First-principles data

- Cu1 K2 Nb1 Se4 (Fddd, no. 70), 300 K: r2SCAN+rVV10 median mean free path (MFP) of heat-conducting phonons 7.3 nm, median group velocity of heat-carrying phonons 1.6 km s⁻¹, median relaxation time of heat-carrying phonons 3.5 ps
- Tl3BSe3 (P21/m), B on Se's site, site 4f at 0.25 0.58 0.17, in the growth that favours it most: r2SCAN+rVV10 with HSE06 band edges (remark: From another starting structure this defect rearranged the whole cell, so a lower form exists, its energies are upper limits, and its levels may be wrong) E_f(q = +3, E_F = E_VBM) 3.67 eV, E_f(q = +2, E_F = E_VBM) 3.82 eV, E_f(q = +1, E_F = E_VBM) 3.65 eV, E_f(q = -1, E_F = E_VBM) 5.17 eV, E_f(q = -2, E_F = E_VBM) 6.59 eV, E_f(q = -3, E_F = E_VBM) 8.00 eV
- Bi2 O1 S2 (Cmc2₁, no. 36): r²SCAN largest phonon frequency in the Brillouin zone 489 cm^-1, maximum ω_LO(Γ) 489 cm^-1, arithmetic mean of the phonon frequencies 178 cm^-1, Debye temperature from the mean lattice vibrational frequency 342 K, largest frequency gap in the phonon band structure 16 cm^-1, zero-point vibrational energy (ZPVE) 33.2 meV per atom
- Cd1 O6 Te1 Ti1 (P312, no. 149), Oᵢ×, 27-atom supercell, referenced to the pure elements: r2SCAN+rVV10 ΔE_f 1.82 eV
- Ag1 La1 S1 Te1 (R3̄m, no. 166), mobile electrons: r2SCAN+SOC largest ratio of power factor to scattering time at 300 K 12 ×10¹⁰ W/(m K² s), largest ratio of power factor to scattering time at 600 K 24 ×10¹⁰ W/(m K² s), largest ratio of power factor to scattering time at 900 K 31 ×10¹⁰ W/(m K² s)
- As2 Ga3 In2 Sb3 (R3m, no. 160): GGA-PBEsol lowest optical phonon frequency at Γ (imaginary shown as negative) 28.06 cm^-1
- Ba1 Mg5 Sn2 (Immm, no. 71): r²SCAN ω_p 2.04 eV, r.m.s. Fermi speed 4.23 ×10⁵ m/s, electrical resistivity times electron MFP 53.7 ×10⁻¹⁶ Ω m², ħω_p,min 1.79 eV, largest intraband plasma frequency 2.24 eV, ρ_0λ along the best axis 47.2 ×10⁻¹⁶ Ω m²
- S1 Sc2 Te2 (R3̄m, no. 166): HSE06+D3(BJ) lowest optical phonon frequency at Γ (imaginary shown as negative) 64.27 cm^-1
- Mo2 Pt1 (C2/m, no. 12): r²SCAN nearest-neighbour Mo–Mo distance 2.67 angstrom, nearest-neighbour Pt–Pt distance 2.67 angstrom
- C5 Fe1 O5 (C2/c, no. 15), at 0.5 gigapascals: LAK calculated E_g 3.80 eV
- C₃H₄Cl₂N₄O₄ (Cc, no. 9): HSE calculated E_g 3.18 eV
- C4 Hf5 O1 (R3̄m, no. 166): GGA-PBEsol DOS within ~0.2 eV of E_F 0.273 states/eV per atom, Voigt–Reuss–Hill shear modulus 166.2 GPa, E_VRH 403.9 GPa, second-order elastic constant C11 473.6 GPa, second-order elastic constant C12 110.9 GPa, second-order elastic constant C13 132.1 GPa
- Cs3Mg2PuCl9 (P-3m1): r2SCAN+rVV10 shortest Mg–Cl bond length 2.49 angstrom, shortest Pu–Cl bond length 2.80 angstrom, shortest Cs–Cl bond length 3.65 angstrom
- Bi₄Se₃(0001) grown on Au(111): r2SCAN+rVV10 work of separation per unit area 1.02 J/m2, shortest interfacial contact distance 2.81 angstrom, Φ(Bi₄Se₃) − Φ(Au) -0.589 eV
- Cu1 K1 O4 P1 (Cmce, no. 64): r2SCAN shifted to the HSE06 gap energy at which direct absorption first reaches 1 per micrometre 4.05 eV, calculated absorption onset relative to the band gap 0.07 eV, energy at which direct absorption first reaches 10 per micrometre 4.05 eV, absorption coefficient at 589 nm from direct transitions 0.00 per μm, photovoltaic efficiency limit of a 0.5 μm film from direct optical transitions 0.0 %
- Al2 Co4 Cr1 Fe1 (R3̄m, no. 166): r2SCAN+rVV10 net magnetic moment μ 1.01 μB/atom
- N (P63/mmc): PET-OMAD-S+D3(BJ) (machine-learned potential) (remark: doubtful: it relaxed to a cell whose proportions differ from the given one's by over 8%) lowest optical phonon frequency at Γ (imaginary shown as negative) 33.38 cm^-1
- As4 Cd2 Ge1 Sn1 (I4̄, no. 82): r2SCAN+rVV10 elongation of the equilibrium crystal habit 1, flatness of the equilibrium crystal habit 1.01, percentage of total facet area from the dominant form in the equilibrium morphology 32 %, weighted surface energy γ̄ (Wulff shape) 0.731 J/m2, energy of formation of a 5 nm nanocrystal -0.004 eV atom⁻¹, ECS sphericity 0.96
- Au1 O7 S2 Ta1 (Cmcm, no. 63), lattice fixed to that of AgS₂TaO₇: rev-vdW-DF2 calculated lowest direct bandgap 1.386 eV
- Al2 Co3 Se6 (R3, no. 146), magnetic ordering: UUD: r²SCAN net magnetic moment μ 0.27 μB/atom
- aragonite-type SrCO₃, Cuᵢ: r2SCAN with HSE06 band edges (remark: further charges may be stable) number of unpaired spins in charge state +2 1, number of unpaired spins in charge state +1 0.00, number of unpaired spins in charge state -1 0.00
- O12 Sr3 Ta4 (Im3̄, no. 204): r²SCAN cell volume per atom 13.4 Å³ per atom
- Al2B5N6P (R3m), +3% biaxial strain in the (0001) plane, other dimensions held: PET-OMat-S (machine-learned potential) lowest optical phonon frequency at Γ (imaginary shown as negative) 114.2 cm^-1
- Sc3MgN (C2/m): r²SCAN net magnetic moment μ 0.00 μB/atom